DFT results

| Formula | Symmetry | System | Theory | Remark | Result |
|---|---|---|---|---|---|
| Sn₅O₂(PO₄)₂ | P-1, no. 2 | at 300 K | r2SCAN | - | κ_lat (a axis) 0.67 W/m·K; b-axis lattice thermal conductivity 0.76 W/m·K; lattice thermal conductivity along [001] 0.64 W/m·K |
| Ba₂Cd₂As₃ | C2/m, no. 12 | at 300 K | r²SCAN+rVV10 | - | grain-interior phonon thermal conductivity parallel to a at 100 nm grain size 1.1 W/m·K; lattice thermal conductivity κ_L of an individual 100 nm crystallite along the b axis 1.6 W/m·K; lattice thermal conductivity along the c axis within a single 100 nm grain 1.1 W/m·K |
| LaMg₄Zn(10-10) surface | P-6m2, no. 187 | - | RPBE | - | RPBE molecular adsorption energy of N₂ -1.72 eV |
| crystalline Nb₃MoC₄ on top of amorphous ZrO₂, interfacial oxygen 4.5 nm⁻² | - | - | r²SCAN with HSE06 band edges | a learned potential made the glass; doubtful | E_F − E_v at the interface 3.888 eV |
| BaHfP₂O₈ | C2/m, no. 12 | -1.5% uniaxial strain along [001] | r2SCAN | - | elastic strain energy 1.001 meV per atom; stress along the uniaxial loading direction (positive for tension) -1.417 GPa |
| Ba5SrTe6 | C2/m | electrons | HSE06 + SOC | - | S at carrier concentration 1e+18 cm⁻³ and T = 300 K -484 μV/K; S at carrier concentration 1e+19 cm⁻³ and T = 300 K -289 μV/K; S at carrier concentration 1e+20 cm⁻³ and T = 300 K -116 μV/K; S at carrier concentration 1e+21 cm⁻³ and T = 300 K -25 μV/K |
| Sr2YUO6 | P21/c | - | HSE06 | - | computed smallest direct gap 3.96 eV |
| SrPd4Bi2 | P42/mnm | - | r2SCAN | - | average Sr Bader charge 1.38 e; average Pd Bader charge -0.34 e; average Bi Bader charge -0.02 e |